With GGA-PBEsol, we obtain for Ca₂BrCl₇ in No. 1 a conventional cell volume of 265.6 Å³ and a number of formula units Z of 1.
With MACE-MPA-0 (machine-learned potential), we obtain for In₂GaSb₃ in No. 156 a unit-cell volume of 204.1 Å³ and a number of formula units Z of 1.
Calculations on Sr2Rh12As7 in P-6 with r²SCAN yield a cell volume V of 337.9 Å³, a number of atoms in the cell of 21 and a volume per atom of 16.09 Å³.
Calculations on ScSb₂S₄Br in No. 12 with HSE yield a volume of the conventional unit cell of 403.6 Å³ and a number of formula units Z of 2.
Calculations on sodium hydrogen selenide (NaHSe) in No. 160 with GGA-PBEsol yield a unit cell volume (hexagonal axes) of 169.7 Å³ and a number of atoms in the cell of 9.
Calculations on B2 PtAl with optB88-vdW yield a cell volume V (Z = 1) of 29.60 Å³.
With GGA-PBEsol, we obtain for Sr2Pb2SiGe in Pmn21 a conventional cell volume (12 atoms) of 337.5 Å³.
With r²SCAN, we obtain for WNiCu₂ in No. 129 a cell volume V of 98.80 Å³ and a number of atoms in the cell of 8.
Calculations on HfTi₂C₃ in No. 139 with PET-OMAD-S (machine-learned potential) yield a unit cell volume (12 atoms) of 129.5 Å³.
With r²SCAN, we obtain for LaNbO4 in P2/c a volume of the unit cell of 165.5 Å³ and a number of atoms in the cell of 12.
Calculations on MgAlSb in No. 156 with r2SCAN+rVV10 yield a unit-cell volume (Z = 24) of 1768 Å³ and a volume per atom of 24.55 Å³.
With r2SCAN+rVV10, we obtain for K₃La₃TiS₈ in No. 166 a unit cell volume (hexagonal axes, 45 atoms) of 1291 Å³.
Calculations on gallium trichloride (GaCl₃) in No. 12 with PBE0 yield a volume of the unit cell of 583.7 Å³, a number of atoms in the cell of 16 and a volume per atom of 36.48 Å³.
With r2SCAN+rVV10, we obtain for Sn2AsTe in R3m a unit cell volume (hexagonal axes) of 727.0 Å³ and a number of formula units Z of 6.
With DFT-LDA, we obtain for InGa5N6 in P31m a cell volume V (12 atoms) of 140.0 Å³.
With PET-OMAD-S+D3(BJ) (machine-learned potential), we obtain for C40 chromium disilicide a unit cell volume of 101.1 Å³ and a number of atoms in the cell of 9.
Calculations on W2Ag in P-3m1 with DFT-LDA yield a cell volume V of 46.57 Å³, a number of formula units Z of 1 and a volume per atom of 15.52 Å³.
With r2SCAN+D4, we obtain for HBrO₃ in No. 9 a unit cell volume of 256.4 Å³, a number of formula units Z of 4 and a volume per atom of 12.82 Å³.
Calculations on YFeB in No. 129 with DFT-LDA (remark: doubtful) yield a volume of the unit cell (6 atoms) of 90.59 Å³.
Calculations on Cu7Fe10TcO24 in C2/m with r²SCAN yield a volume of the unit cell of 887.0 Å³ and a number of formula units Z of 2.
With SevenNet-l3i5 (machine-learned potential), we obtain for kesterite-type copper zinc germanium selenide a unit cell volume (Z = 2) of 360.7 Å³ and a volume per atom of 22.54 Å³.
Calculations on Ra₃P₆O₆N₈ in No. 147 with r²SCAN yield a unit cell volume (Z = 1) of 315.1 Å³.
With SevenNet-0 (machine-learned potential), we obtain for CoNi₂ in No. 139 a cell volume V of 65.34 Å³, a number of atoms in the cell of 6 and a volume per atom of 10.89 Å³.
Calculations on Ga₃AlNP₃ in No. 8 with r²SCAN yield a unit cell volume of 288.9 Å³ and a number of formula units Z of 2.
With GGA-PBEsol, we obtain for ZrWAl₆ in No. 12 a conventional cell volume (16 atoms) of 254.2 Å³.
With PET-OMAD-S (machine-learned potential), we obtain for MgCd₂ZnTe₂S₂ in No. 35 a cell volume of 434.9 Å³, a number of formula units Z of 2 and a volume per atom of 27.18 Å³.
Calculations on VWS₃Se in No. 156 with rVV10 yield a unit-cell volume (Z = 2) of 226.8 Å³.
Calculations on Y₃IrPd₂Al₃ in No. 189 with GGA-PBEsol yield a unit-cell volume of 172.9 Å³ and a number of formula units Z of 1.
With r²SCAN, we obtain for ZrTiV₂Co₄Si₄ in No. 6 a conventional cell volume (12 atoms) of 152.8 Å³.
Calculations on yttrium pyrogermanate (Y₂Ge₂O₇) in No. 12 with GGA-PBEsol yield a cell volume V of 308.1 Å³ and a number of atoms in the cell of 22.
Calculations on CrB5 in P-6m2 with r²SCAN yield a conventional cell volume (Z = 3) of 136.8 Å³.
With SevenNet-0+D3(BJ) (machine-learned potential), we obtain for mercuric sulfate (HgSO₄) in No. 31 a unit cell volume (Z = 2) of 157.8 Å³.